Simulation summary

1. monoclinic AsNaS2 in P21/c: DFT-r2SCAN cell volume V 377.1 Å³, number of formula units Z 4, volume per atom 23.57 Å³